| compound | space group | system | functional | remark | result |
|---|---|---|---|---|---|
| Ba₂SrTeO₆ | R3̄ | antisite Ba on the Sr sublattice | r2SCAN with HSE06 band edges | further charges may be stable | N_unpaired (q = +1) 1; N_unpaired (q = 0) 0.00 |
| NaLi₃SiO₄ | I4₁/a | antisite Na on the Li sublattice, 16f site, fractional coordinates 0.03, 0.09, 0.56 | r2SCAN with HSE06 band edges | - | N_unpaired (q = +1) 1; N_unpaired (q = 0) 0.00 |
| Ca₉CdO₁₀ | C2/m | vacant Cd site | r2SCAN with HSE06 band edges | further charges may be stable | N_unpaired (q = -1) 1; N_unpaired (q = -2) 0.00 |
| lanthanum fluoride selenide (LaSeF) | P6₃/mmc | vacant Se site | r2SCAN with HSE06 band edges | further charges may be stable | N_unpaired (q = +2) 0.00; N_unpaired (q = +1) 1 |
| Ba₅Ta₄O₁₅ | P3̄m1 | vacant O site, on the 6i (0.16, 0.84, 0.39) site | r2SCAN with HSE06 band edges | further charges may be stable | N_unpaired (q = +2) 0.00; N_unpaired (q = +1) 1; N_unpaired (q = 0) 0.00 |
| Mg2AsN3 | Cmc21 | Li on Mg's site | r2SCAN with HSE06 band edges | further charges may be stable | N_unpaired (q = 0) 1; N_unpaired (q = -1) 0.00 |
| tetragonal Sr₂ZnMoO₆ | - | vacant Sr site | r2SCAN with HSE06 band edges | further charges may be stable | N_unpaired (q = +3) 1; N_unpaired (q = +2) 0.00; N_unpaired (q = -2) 0.00 |
| Na₂BeSiO₄ | P2₁/c | P on the Si site | r2SCAN with HSE06 band edges | further charges may be stable | N_unpaired (q = +1) 0.00; N_unpaired (q = 0) 1 |
| BaGa2Se4 | Cccm | N on Se's site, site 8l at 0.24 0.91 0 | r2SCAN+rVV10 with HSE06 band edges | - | N_unpaired (q = +1) 2; N_unpaired (q = 0) 1; N_unpaired (q = -1) 0.00 |
| WMoO₆ | Amm2 | Cl on the O site, 4e Wyckoff site, (x, y, z) = (0.5, 0.24, 0.34) | r2SCAN with HSE06 band edges | further charges may be stable | N_unpaired (q = +1) 0.00; N_unpaired (q = 0) 1 |
| SnB4O7 | Pmn21 | C on O's site, site 4b at 0.22 0.87 0.27 | r2SCAN with HSE06 band edges | further charges may be stable | N_unpaired (q = 0) 0.00; N_unpaired (q = -1) 1; N_unpaired (q = -2) 0.00 |
| BaAgTeF | P4/nmm | Te on F's site | r2SCAN+rVV10 with HSE06 band edges | further charges may be stable | N_unpaired (q = +1) 0.00; N_unpaired (q = 0) 1; N_unpaired (q = -1) 0.00 |